According to r2SCAN meta-GGA, PrMnO3 (space group #62) has a unit cell volume of 238.0 Å³ and a number of formula units Z of 4.